Within r²SCAN, monoclinic Sr5Ag2 (C2/c) is found to have a bulk modulus −V(∂P/∂V) of 17.8 GPa. monoclinic Ac2HgPuO8 (P2/m) was studied in r²SCAN, where its nearest-neighbour bond length d(Hg–O) equals 1.97 Å, its nearest-neighbour bond length d(Pu–O) equals 1.97 Å and its nearest-neighbour bond length d(Ac–O) equals 2.45 Å. Within r²SCAN+rVV10, monoclinic V3Te4Se2 (C2/m) is found to have a nearest-neighbour bond length d(V–Se) of 2.46 Å and a nearest-neighbour bond length d(V–Te) of 2.58 Å. Within r²SCAN+U, triclinic RbSn2MoF8 (P-1) is found to have an E_f of -2.6 eV/atom.